Calculated properties

formula  space group  system  theory  remark  result
cubic NdPdBi  F-43m, #216  -  r2SCAN+rVV10 and r2SCAN  -  effective e33 along the optimum direction 0.32 C/m2; longitudinal d_max 4.1 pC/N; largest shear piezoelectric strain coefficient 7.1 pC/N; unsigned hydrostatic piezo coefficient dh 0.0 pC/N; largest longitudinal piezoelectric voltage constant 21.0 mV m/N; max. thickness-mode k² 0.4 %
(Mo0.25Ni0.75)2B  I4/mcm, #140  substitutionally disordered alloy  r²SCAN  -  energy of mixing 110.9 meV per atom; mixing enthalpy interaction parameter 0.887 eV per shared site; calculated density 8.48 g/cm3; relative volume of mixing ΔV_mix/V_Vegard 2.5 %
monoclinic MoP2O7  C2/c, #15  -  r2SCAN+U shifted to the HSE06 gap  -  n(0) 1.85; high-frequency dielectric constant 3.42; refractive index at 589 nm 1.92; zero-frequency electronic birefringence Δn(0) 0.110; refractive-index anisotropy at 589 nm 0.052; photon energy hν at the 1 per micron onset of direct absorption 1.92 eV
trigonal PdPtTeO6  P-31c, #163  -  r²SCAN  -  formation energy per atom -0.7 eV per atom
rhombohedral BiAlO3  R3c  +2.25% shear strain between [1-100] and [11-20]  PBEsol  -  ΔE vs. the undeformed cell 1.615 meV per atom; shear stress τ 2.089 GPa
Ta2MoO8  Cmm2  -  PET-MAD-S 1.6 (machine-learned potential)  -  lowest Γ-point phonon frequency excluding acoustic modes (imaginary reported as negative) -338.3 cm⁻¹
tetragonal CrMnCo2  P4/mmm, #123  -  r²SCAN  -  DOS at the Fermi level 0.67 per eV per atom
orthorhombic MgSn2As2  Cmc21, #36  -  PBEsol  -  computed band-gap energy 0.0 eV
orthorhombic CuZnF4  Cmmm, #65  -  r²SCAN  -  calculated density 5.02 g/cm3
orthorhombic CaCu3O4  Cmmm, #65  ε_[010] = -0.5%, uniaxial  PBEsol  doubtful  atomic volume 12 Å³/atom
Cd3HgZn2Te6  P3m1  at 1.5 GPa  Stillinger-Weber (force field)  -  lowest Γ-point phonon frequency excluding acoustic modes (imaginary reported as negative) 23.66 cm⁻¹
rhombohedral Hf4NbCN4  R3m, #160  -  MACE-MPA-0 (machine-learned potential)  -  lowest Γ-point phonon frequency excluding acoustic modes (imaginary reported as negative) 70.97 cm⁻¹
hexagonal Nb3ZnC2  P63/mmc, #194  -  r²SCAN  -  computed band-gap energy 0.0 eV
cubic Co4SnSe8  F-43m, #216  -  r²SCAN  -  energy above the convex hull 32 meV per atom; cohesive energy Ec 3.59 eV per atom; calculated density 6.02 g/cm3; heat of formation with spin-orbit effects included -0.326 eV per atom
CoZn  Pmmn  on the lattice of PdZn  r²SCAN  -  Hill-averaged Poisson ratio 0.289; longitudinal sound velocity vl (polycrystalline) 3.423 km s⁻¹; aggregate shear-wave velocity VS 1.866 km s⁻¹; Debye temperature derived from elastic moduli 255.2 K
Cmc21 Ge2ON2(110) on Pnma GdScO3(110)  -  -  r2SCAN+rVV10 with HSE06 band edges  4f levels left out  valence band offset of Ge2ON2 with respect to GdScO3 0.551 eV; conduction band offset of Ge2ON2 with respect to GdScO3 -1.27 eV